Simulation summary

We ran r2SCAN on NiPdP (P4/nmm) and found that its cell volume (6 atoms) is 76.98 Å³ and its volume per atom is 12.83 Å³. When SrZn₂AlSi (C2) is calculated with HSE06, the unit cell volume (Z = 2) is 199.0 Å³. When LiNbO3-type ZnPbO₃ is calculated with MACE-MPA-0 (machine-learned potential), the unit-cell volume (hexagonal axes, Z = 6) is 382.3 Å³ and the volume per atom is 12.74 Å³. When CsTlAgTe₂ (C2/m) is calculated with r2SCAN+rVV10, the volume of the conventional unit cell is 790.8 Å³, the number of atoms in the cell is 20 and the volume per atom is 39.54 Å³. When Y₂RhSi (Amm2) is calculated with r2SCAN, the unit cell volume (8 atoms) is 175.6 Å³. When Rh₄AgZn₅ (P4/m) is calculated with r2SCAN, the unit cell volume is 136.6 Å³ and the number of formula units Z is 1. When Ta₆MnFe₁₇Ga₈ (I4mm) is calculated with r2SCAN, the unit cell volume (Z = 2) is 838.4 Å³. When Y₂C electride (R3̄m) is calculated with PBE, the cell volume (hexagonal axes, Z = 3) is 207.5 Å³ and the volume per atom is 23.06 Å³. When Ba₃Gd₂P₄S₁₆ (Pbcn) is calculated with rev-vdW-DF2, the unit cell volume (Z = 4) is 2478 Å³. We ran PBEsol on LiCrO2 (C2/m) and found that its unit cell volume is 67.69 Å³ and its number of atoms in the cell is 8. We ran r2SCAN on TiIrO₄ (P3̄m1) and found that its cell volume V (Z = 1) is 82.80 Å³. We ran r2SCAN+U on CsTiF4 (P4/mmm) and found that its unit cell volume is 106.6 Å³ and its number of atoms in the cell is 6.